1. HfZr2C2 in C2/m: anisotropic Eliashberg theory in r2SCAN superconducting transition temperature from anisotropic Eliashberg theory with the r2SCAN functional 0.0 K
2. Sr3As4 in Fdd2, self-trapped hole: r2SCAN+rVV10 (remark: no self-trapped carrier was found) polaron stabilization energy 0.00 eV
3. BeSiAsP in I2_12_12_1, No. 24: r2SCAN shifted to the HSE06 gap theoretical absorption onset relative to the band gap 1.38 eV, photon energy hν at the 10 per micron onset of direct absorption 3.66 eV, α at 589 nm (direct transitions only) 0.087 per μm, η_max of an ideal 0.5 μm thick solar cell (direct transitions only) 4.5 %
4. Li2O2 in P-62m, Li vacancy, site 3g at 0.64 0 0.5, in equilibrium with the phases into which the crystal would decompose: r2SCAN with HSE06 band edges (remark: further charges may be stable) energy of defect formation with the Fermi level at the gap centre -0.18 eV
5. Sr2IrO4 in I4/mmm, No. 139: r²SCAN magnetization 0.11 T, spin polarization at the Fermi level -64 %; vs measured: Sr2IrO4 (I41/acd): saturation moment per atom = 0.02 μB (weak ferromagnetic moment from spin canting, approximate)
6. ZrZnGa6 in Cmmm, No. 65: r²SCAN modulus of the zinc nuclear quadrupole coupling e²Qq/h 13.5 MHz, position of the highest-frequency peak in the zinc NQR spectrum 3.93 MHz
7. PtTi2Te6 in P-31m, No. 162: r2SCAN+rVV10 DOS at EF 0.41 per eV per atom
8. C26H42N4 in P-1, No. 2: r2SCAN+rVV10 electron band mass 8.20 m₀
9. Ba4Zr3O10 in I4/mmm, No. 139, p-type carriers: r2SCAN with spin–orbit coupling Seebeck coefficient S at T = 600 K and doping concentration 1e+18 cm⁻³ 812 μV/K, Seebeck coefficient S at T = 600 K and doping concentration 1e+19 cm⁻³ 614 μV/K, Seebeck coefficient S at T = 600 K and doping concentration 1e+20 cm⁻³ 415 μV/K, Seebeck coefficient S at T = 600 K and doping concentration 1e+21 cm⁻³ 218 μV/K
10. K2NaTa3O9 in P-3m1, No. 164: GGA-PBEsol theoretical direct gap Eg,dir 2.395 eV
11. ZrCoIrIn in F-43m, No. 216: r²SCAN bare plasma frequency ωpl 3.40 eV, vF,rms 4.91 ×10⁵ m/s, λ × ρ0 21.5 ×10⁻¹⁶ Ω m²
12. Y5Sn3Se in P6_3/mcm, No. 193, 119Sn Mössbauer parameters: r²SCAN Sn Mössbauer shift δ (w.r.t. CaSnO3 or SnO2) 1.80 mm/s, quadrupole splitting ΔEQ of Sn -0.91 mm/s, electric field gradient (EFG) Vzz at tin nuclei 10.9 ×10²¹ V/m², Sn quadrupolar asymmetry parameter ηQ 0.18
13. Mg2Zn in P6_222, No. 180: r²SCAN colour parameter L* 94, a* coordinate in CIELAB color space 0.00, color parameter b* 0.00, CIELAB chroma C* 0.00
14. La5MgZn4 in P4/mmm, No. 123: r²SCAN elastic tensor component C11 65.3 GPa, elastic tensor component C12 36.9 GPa, elastic tensor component C13 35.5 GPa, elastic tensor component C33 59.3 GPa, elastic tensor component C44 36.0 GPa, elastic tensor component C66 35.6 GPa
15. Sc2Ni3Si4 in Cmce, No. 64: r²SCAN colour parameter L* 76, a* coordinate in CIELAB color space 2, color parameter b* 4, CIELAB chroma C* 5
16. Mn2O(PO4) in Pnma, No. 62: r2SCAN+U energy separation to the next valence band of the same spin 0.09 eV